Simulation summary

compound  symmetry  theory  result
VNiSn  P63/mmc  r2SCAN  cell volume V (12 atoms) 183.5 Å³; volume per atom 15.29 Å³
Ga4TeS3  P63/mmc  HSE06  cell volume V (32 atoms) 864.3 Å³
BaRh2Sn  R-3m  LDA+SOC  cell volume V (hexagonal axes, 12 atoms) 286.2 Å³
NbTeI  P31m  r2SCAN+rVV10  cell volume V (9 atoms) 264.1 Å³
AlB2-type CaSi2  -  HSE06  cell volume V 60.99 Å³; number of atoms in the cell 3; volume per atom 20.33 Å³
RbSrCO3F  P-6m2  LDA  cell volume V (Z = 1) 108.4 Å³
YMn2Co2  I4/mmm  PBE  cell volume V 152.5 Å³; number of atoms in the cell 10
U2RhCd8  P4/mmm  rVV10  cell volume V 260.5 Å³; number of atoms in the cell 11
Cu2CdGeSeS3  Cm  r2SCAN  cell volume V (Z = 2) 328.8 Å³
MgPd2  Cmcm  r2SCAN+rVV10  cell volume V (Z = 4) 182.9 Å³; volume per atom 15.24 Å³
Mg3Sn  I4/mmm  PBE  cell volume V 365.9 Å³; number of atoms in the cell 16
NiTcSb2O6  C2/c  r2SCAN+U  cell volume V (40 atoms) 507.6 Å³
PdCuAl4  P4/mmm  PBE  cell volume V (Z = 1) 102.5 Å³; volume per atom 17.08 Å³
RhSnBi  F-43m  r2SCAN  cell volume V (Z = 4) 278.5 Å³
PbSn2O5  Pbam  r2SCAN  cell volume V (32 atoms) 454.7 Å³
Ti8Ir  I4/mmm  PBEsol  cell volume V 286.1 Å³; number of atoms in the cell 18